Computed values

r²SCAN+rVV10 predicts that monoclinic WNi3P5 (space group No. 12) has a ρ of 6.96 g/cc, an energy relative to competing phases of 136 meV per atom, a cohesion energy of 4.90 eV atom⁻¹ and a total density of states (TDOS) at EF of 0.51 per eV per atom. r²SCAN+rVV10 predicts that non-crystalline Ge0.3Te0.28Se0.42 (remark: a learned potential made the glass) has a mass density of 4.710 g/cc, a tensile modulus of 17.511 GPa, an average coordination number Z of 2.610, an avg. bond length of 2.492 angstrom and an energy of formation ΔEf of -0.092 eV atom⁻¹. DFT-PBEsol gives TiNi4Si5 (space group P4/mmm) a ρ of 6.062 g/cc, an average distance from each atom to its closest neighbor of 2.467 angstrom, a lattice parameter a of 2.661 angstrom, a cell length c of 16.37 angstrom and an avg. 1NN shell distance (Si site) of 2.448 angstrom. r²SCAN+U predicts that 2H-BaMnO3 (space group No. 194) has a ρ of 5.83 g/cc and an energy relative to competing phases of -25 meV per atom. Experiment gives BaMnO3 (β, hexagonal, P63/mmc) a density of 6.11 g/cm³ (X-ray density). DFT-r2SCAN gives a-Mo0.64Au0.16Si0.2 (remark: a learned potential made the glass) a mass density of 10.375 g/cc, an average coordination number Z of 12.2, an avg. bond length of 2.813 angstrom and an energy of formation ΔEf of 0.089 eV atom⁻¹. DFT-r2SCAN gives orthorhombic LiHf4Ta14Re16Bi4 (space group No. 38) a ρ of 16.33 g/cc, an energy relative to competing phases of 27 meV per atom, a cohesion energy of 7.31 eV atom⁻¹ and a total density of states (TDOS) at EF of 0.29 per eV per atom. DFT-r2SCAN predicts that A15 Nb3Pt (space group No. 223) has a ρ of 11.38 g/cc, an energy relative to competing phases of -15 meV per atom, a cohesion energy of 6.70 eV atom⁻¹ and a total density of states (TDOS) at EF of 1.36 per eV per atom. In the lab, Nb3Pt (Pm-3n) shows a density of 11.5 g/cm³. DFT-PBEsol gives orthorhombic HfNb5InSb (space group No. 25) a ρ of 9.85 g/cc, an energy relative to competing phases of 70 meV per atom and a total density of states (TDOS) at EF of 1.35 per eV per atom.